Calculated properties

1. tetragonal AlInAs₂ (100) [zincblende (110)]/hexagonal AgCoO₂ (101̄0) interface: r²SCAN+rVV10 work of separation 1.22 J/m², shortest distance across 1.80 Å, interface dipole 0.04 eV
2. Cr4Co7Ga3 (R-3m), (11-20) surface: r2SCAN meta-GGA surface energy 2.28 J/m2
3. SrAl4O7 (Pmn21): r2SCAN meta-GGA isochoric specific heat at 298 K 0.650 J/(g K)
4. Ca8CuSn2 (C2/m): r2SCAN meta-GGA interband ε2 (3 eV) 8.0, interband ε2 (5 eV) 4.2
5. ZrO1.938Te0.062 (P21/c), random alloy: HSE06 hybrid DFT (remark: The cell didn't keep the structure that is given, since its atoms moved up to 0.9 Å from their sites, so its values are those of a distorted form) theoretical band gap 3.30 eV
6. tetragonal CaF₄Pd (No. 140): r2SCAN meta-GGA strongest infrared line 310 cm-1, strongest infrared line's intensity 388 km/mol, total infrared intensity 1502 km/mol, highest polar longitudinal frequency 567 cm-1
7. GaPSe2S2 (C2): r²SCAN+rVV10 electron density of states mass 0.74 m_e, effective density of conduction states at 300 K 1.6e+19 per cm³, distance to the next conduction band 0.85 eV, hole mass 0.78 m_e, hole density of states mass 0.73 m_e, effective density of valence states at 300 K 1.6e+19 per cm³
8. tetragonal CaS₄W (No. 88): GGA-PBEsol (remark: without LO-TO splitting) highest zone-center phonon frequency 469 cm-1
9. Tl6MgBr8 (Fm-3m): r²SCAN+SOC valence split off energy 0.077 eV, valence spin splitting 0.00 meV, valence spin splitting coefficient α 0.00 eV Å, conduction spin splitting 0.00 meV, conduction spin splitting coefficient α 0.00 eV Å
10. rhombohedral Al₂CuZr (No. 166): r2SCAN meta-GGA volume 16.0 Å³/atom
11. monoclinic GaPSiSr₂ (No. 11), lanthanum replacing strontium (La_Sr), Wyckoff position 2e at (0.23, 0.25, 0.96): r²SCAN+rVV10 with HSE06 band edges (remark: further charges may be stable) transition level above valence band (+1/0) 0.43 eV, transition level below conduction band (+1/0) 0.01 eV
12. orthorhombic C₆H₄Cl₂CoN₂ (No. 62): r²SCAN+rVV10 shifted to the HSE06 gap onset of direct absorption at 1 per μm 3.85 eV, theoretical onset above band gap 0.26 eV, onset of direct absorption at 10 per μm 5.58 eV, direct absorption at 589 nm 0.00 per μm, efficiency of an ideal solar cell 0.5 μm thick by direct absorption 0.1 %